Simulation summary

Compound, Symmetry, Theory, Remark, Result, experiment
Zr3V3Ir2, Pmm2, r2SCAN, -, ρ_calc 10.15 g/cm^3; average distance from each atom to its closest neighbor 2.564 Å; unit-cell parameter a 5.038 Å; b-axis length 5.216 Å; c-axis lattice parameter 5.049 Å; average of the 14 shortest interatomic distances from the V site 2.960 Å, -
Ag3TaS4, I-42m, r2SCAN, -, ρ_calc 5.58 g/cm^3; energy relative to competing phases 12 meV atom⁻¹; cohesive energy of the solid 4.11 eV per atom, -
Au2SiSe3, Imm2, r2SCAN, -, ρ_calc 7.465 g/cm^3; average distance from each atom to its closest neighbor 2.392 Å; unit-cell parameter a 4.074 Å; b-axis length 11.99 Å; c-axis lattice parameter 6.002 Å; average of the 4 shortest interatomic distances from the Au site 2.638 Å, -
Sr2ZnF2, I4/mmm, r2SCAN, -, ρ_calc 4.06 g/cm^3; energy relative to competing phases 115 meV atom⁻¹; cohesive energy of the solid 3.87 eV per atom; electronic density of states at the Fermi level N(EF) 0.40 per eV per atom, -
HfTaSe, P4/nmm, r2SCAN, -, ρ_calc 11.83 g/cm^3; energy relative to competing phases 34 meV atom⁻¹; cohesive energy of the solid 6.49 eV per atom; electronic density of states at the Fermi level N(EF) 0.67 per eV per atom, -
ordered AlAs0.5P0.5, P-4m2, r2SCAN+rVV10, -, ρ_calc 3.08 g/cm^3; energy relative to competing phases 6 meV atom⁻¹; cohesive energy of the solid 4.19 eV per atom, -
Mn6GaGe, P-6m2, r2SCAN, -, ρ_calc 7.09 g/cm^3; energy relative to competing phases 31 meV atom⁻¹; cohesive energy of the solid 3.39 eV per atom; electronic density of states at the Fermi level N(EF) 0.63 per eV per atom, -
Cd3Te2Se, Cc, r2SCAN+rVV10, -, ρ_calc 5.74 g/cm^3; energy relative to competing phases 7 meV atom⁻¹; cohesive energy of the solid 2.53 eV per atom, -
UGeO4, I41/amd, r2SCAN+U, -, ρ_calc 7.57 g/cm^3; energy relative to competing phases -3 meV atom⁻¹, -
CoPdSn4, P4/mmm, r2SCAN, -, ρ_calc 8.480 g/cm^3; average distance from each atom to its closest neighbor 2.700 Å; unit-cell parameter a 4.433 Å; c-axis lattice parameter 6.378 Å; average of the 8 shortest interatomic distances from the Pd site 2.778 Å, -
amorphous Ge28As41Te24Se7, -, r2SCAN+rVV10, a learned potential made the glass, density d 5.14 g/cm^3, -
Sr2TiSnO6, I4/m, HSE06, -, ρ_calc 5.822 g/cm^3; average distance from each atom to its closest neighbor 2.093 Å; unit-cell parameter a 5.587 Å; c-axis lattice parameter 8.000 Å; Ti–neighbour distance averaged over the 6 closest atoms 1.952 Å; Sn–neighbour distance averaged over the 6 closest atoms 2.045 Å, -
VMnCo2, P4/mmm, r2SCAN, elastically unstable, ρ_calc 7.83 g/cm^3, -
NiBr2, Pa-3, PBEsol, not the ground state; doubtful, ρ_calc 6.327 g/cm^3; average distance from each atom to its closest neighbor 2.502 Å; unit-cell parameter a 6.122 Å; average of the 6 shortest interatomic distances from the Ni site 2.502 Å, "NiBr2 (phase not stated): density = 5.098 g/cm³ (first of two forms, not specified which, pycnometry)"
SnV4O12, C2, r2SCAN, -, ρ_calc 3.41 g/cm^3; energy relative to competing phases 38 meV atom⁻¹; cohesive energy of the solid 5.63 eV per atom, -
CoAuSn2, P-3m1, r2SCAN, -, ρ_calc 10.6 g/cm^3, -